Computed values

Task: estimate the r²SCAN result for Sr2LaPd2 in P4/mbm.
Answer: ε_2 at 3 eV excluding the intraband (Drude) term 11 and ε_2 at 5 eV excluding the intraband (Drude) term 4.4

Task: estimate the r2SCAN+SOC result for p-type carriers in Bi2Co2NbSc in Pmn2_1, no. 31 (remark: The undoped crystal's own electrons and holes change the coefficient by 10 μV/K or more up to 10¹⁹ per cm³ at 900 K, and the second set's often at heavier doping and lower temperature too. Those values hang on the gap, and on giving electrons and holes the same relaxation time. HSE06 gives these bands a gap of 1.01 eV).
Answer: maximum PF/τ at room temperature 6.3 ×10¹⁰ W/(m K² s), maximum PF/τ at 600 K 18 ×10¹⁰ W/(m K² s) and maximum PF/τ at 900 K 31 ×10¹⁰ W/(m K² s)

Task: estimate the r2SCAN+rVV10 result for SnBa5I4 in I4/m, no. 87.
Answer: barium 5d density of states at the Fermi energy per eV per barium atom 0.74, tin 5s density of states at the Fermi energy per eV per tin atom 0.003, tin 5p density of states at the Fermi energy per eV per tin atom 0.17 and iodine 5p density of states at the Fermi energy per eV per iodine atom 0.034

Q: What does r²SCAN give for Al3Zn2La in P6/mmm, no. 191?
A: The Drude plasma frequency is 5.94 eV, the root-mean-square Fermi velocity is 7.12 ×10⁵ m/s, the λ × ρ_0 is 10.7 ×10⁻¹⁶ Ω m², the lowest Drude plasma frequency is 5.78 eV, the maximum plasma frequency is 6.02 eV and the ρ_0λ along the best axis is 10.6 ×10⁻¹⁶ Ω m².

Q: What does r²SCAN give for a (11-21)-oriented surface of Al3Ta2Hf2 in P6/mmm, no. 191?
A: The specific surface energy is 2.24 J m⁻².

Task: estimate the r²SCAN result for a (0 1 0)-oriented surface of ZnCdSiAs2S in Cmc2_1, no. 36.
Answer: specific surface energy 0.40 J m⁻²

Q: What does r²SCAN give for ScZr2Ga6 in P6/mmm?
A: The unscreened intraband plasma energy is 3.70 eV, the smallest principal Drude plasma energy ħω_p is 3.14 eV, the lowest plasmon energy ħω_pl is 15.07 eV, the α_s (opaque sample) is 46 %, the T_lum (film thickness 10 nm) is 21 % and the spectral width of the hyperbolic regime is 0.00 eV.

Task: estimate the HSE06 result for Ba2Pd3P in Pmm2.
Answer: electronic density of states near the Fermi level (within about 0.2 eV) 0.424 states/eV per atom

Q: What does PBEsol give for Pd2HfP2 in P-3m1, no. 164?
A: The calculated band gap is 0.00 eV.

Q: What does r2SCAN+rVV10 with HSE06 band edges give for a native selenium interstitial in ordered Mg0.5Zn0.5Se in Cm, no. 8?
A: The double donor level (2+/+) above E_v is 0.20 eV, the double donor level (2+/+) below E_c is 2.80 eV, the donor level (+/0) above E_v is 0.30 eV, the donor level (+/0) below E_c is 2.69 eV, the transition level (0/2-) above E_v is 2.79 eV and the transition level (0/2-) below E_c is 0.20 eV.

Q: What does HSE06+SOC give for conduction electrons in Bi2GeS4 in R-3m, no. 166?
A: The 600 K Seebeck coefficient when doped to 1e+18 carriers per cubic centimeter is -456 μV/K, the 600 K Seebeck coefficient when doped to 1e+19 carriers per cubic centimeter is -267 μV/K and the 600 K Seebeck coefficient when doped to 1e+20 carriers per cubic centimeter is -107 μV/K.

Task: estimate the HSE06 result for a pair made of a germanium-for-gallium substitution and the fluorine interstitial in GaN (remark: F_i can rearrange into a lower defect).
Answer: E_bind (p-type limit, E_F = E_v, positive means attraction) -0.56 eV, E_bind (E_F = E_v + E_g/2, positive means attraction) 0.48 eV, E_bind (n-type limit, E_F = E_c, positive means attraction) 0.48 eV and E_bind (neutral defects, positive means attraction) 3.00 eV

Task: estimate the r2SCAN+rVV10 result for a tetragonal NbP(001)/TiSi2(010) [Cmcm] junction.
Answer: shortest nearest-neighbor distance across the interface 2.53 Å

Q: What does r²SCAN give for ScPdPtGa in F-43m?
A: The nearest-neighbour bond length d(Pd–Ga) is 2.75 Å and the nearest-neighbour bond length d(Sc–Pt) is 2.75 Å.

Q: What does HSE06 give for SrYCuS3 in P21/m?
A: The electronic contribution to the dielectric constant is 5.30, the n is 2.30, the Δn is 0.171, the below-gap reflectance is 0.156 and the electronic polarizability α_e is 19.1 Å³ per formula unit.

Task: estimate the r²SCAN result for Ni14AlSi in P4/mmm.
Answer: cell volume per atom 10.6 Å^3/atom

Q: What does r²SCAN give for Zn2IrLa in R3m, no. 160?
A: The dip position in the reflection spectrum is 460 nm and the reflectance at the dip is 51 %.

Task: estimate the r²SCAN result for ordered Si0.5Ge0.5 in Pmma, no. 51.
Answer: lattice parameter a 3.922 Å, length of lattice vector b 3.927 Å, cell parameter along the c axis 5.541 Å, theoretical density 3.920 g/cm³, mean distance to the closest neighbouring atom 2.385 Å and minimum first-shell coordination distance d_min of Ge 2.401 Å

Q: What does r²SCAN give for AgAu2Ge in P4/mmm, no. 123?
A: The gold 5d density of states at the Fermi energy per eV per gold atom is 0.087, the silver 4d density of states at the Fermi energy per eV per silver atom is 0.051, the germanium 4s density of states at the Fermi energy per eV per germanium atom is 0.066 and the germanium 4p density of states at the Fermi energy per eV per germanium atom is 0.44.

Task: estimate the r²SCAN result for Pd2Cu in I4/mmm.
Answer: volume-normalised absorption cross-section of a small spherical particle in water over 400–700 nm 19 μm²/μm³ and volume-normalised absorption cross-section of a small spherical particle in water over 700–1350 nm 3.8 μm²/μm³

Q: What does r²SCAN give for MnTa4Si2P in I4/mcm, no. 140?
A: The cell volume per atom is 14.8 Å^3/atom.

Task: estimate the r2SCAN+rVV10 result for an orthorhombic NbB(010)/tetragonal HfO2(001) junction (remark: this method failed a lab check: work of separation).
Answer: separation work 2.58 J m⁻²

Q: What does HSE06 give for F on O's site next to S on O's site in monoclinic HfO2 in P21/c (remark: a level of F_O–S_O may be missing)?
A: The transition level (3+/+) above E_v is 1.82 eV, the transition level (3+/+) below E_c is 3.87 eV, the transition level (+/-) above E_v is 5.33 eV and the transition level (+/-) below E_c is 0.36 eV.

Q: What does r2SCAN+rVV10 give for MnSrBaSe3 in Pnma, no. 62?
A: The avg. Bader charge (Ba) is 1.43 e, the avg. Bader charge (Sr) is 1.52 e, the avg. Bader charge (Mn) is 1.04 e and the avg. Bader charge (Se) is -1.33 e.